First-principles data

1. CdI2-type GeI2: AMSET without the carriers' screening of phonons (r²SCAN's bands fitted to HSE06's, with spin-orbit coupling) AMSET-predicted Seebeck coefficient α at 900 K for 10¹⁹ cm⁻³ electron doping -366 μV/K, electron drift mobility along the second-best axis at T = 900 K from AMSET 10 cm²/Vs, electron POP scattering rate at 900 K (undoped crystal) 494.8 per ps